Simulation summary

| compound | symmetry | method | frequency of the lowest Γ-point optical mode (negative values denote imaginary frequencies) [cm-1] |
|---|---|---|---|
| ordered Mg₀.₆Zn₀.₄O | C2/m | rigid-ion Morse (force field) | 147.4 |
| RbKSb2S4 | C2 | MACE-MPA-0 (machine-learned potential) | 19.18 |
| Ag2 Cd1 Ge1 S2 Te2 | Fmm2 | PET-MAD-S 1.6 (machine-learned potential) | 22.59 |
| N2 Ti1 Y1 | R3̄m | PET-MAD-S 1.6 (machine-learned potential) | 179.7 |